Computed values

1. Mn5Si3-type Zr5Si3(10-11) surface in P63/mcm, Si-terminated, with Zr beneath and, on the other side, terminated by 2 Zr, with Si beneath: r2SCAN mean surface energy 2.10 J/m², mean tensile surface stress averaged over directions 1.7 N/m